DFT results

SiS2, 2D form, bilayer, 180° twist, S above subsurface S
functional: r2SCAN+D3(BJ)
binding energy of the two layers: 0.302 J/m²

Na2LiMnH6 (Fm-3m)
functional: DFT-r2SCAN
electrons per atom (filled shells, Mn 3d): 5.8
band centre from the valence band top (filled shells, Mn 3d): -2.70 eV
electrons per atom (filled shells, H 1s): 1.4
band centre from the valence band top (filled shells, H 1s): -4.26 eV